Simulation summary

Calculations on tetragonal Cd2SSe [P4/mmm] with PBE yield a volume of the conventional unit cell of 88.08 Å³ and a number of formula units Z of 1.